At the DFT (LDA) level, Sc2MnPt9 [P4/mmm, tetragonal] shows an electronic density of states near the Fermi level (within about 0.4 eV) of 0.725 states/eV per atom, a spin polarization P close to the Fermi level of 17.85 % and a maximum site-projected spin moment of 3.574 Bohr magnetons. According to r2SCAN+SOC, Y3Pd2 [R-3] has an electronic density of states near the Fermi level (within about 0.4 eV) of 0.950 states/eV per atom. According to r2SCAN+D3(BJ), ordered SnSSe0.75Te0.25 [Pm, monoclinic] has an electronic density of states near the Fermi level (within about 0.4 eV) of 0.082 states/eV per atom. At the DFT (LDA) level, Mo3HfS7Te [P3m1, trigonal] shows an electronic density of states near the Fermi level (within about 0.4 eV) of 0.163 states/eV per atom.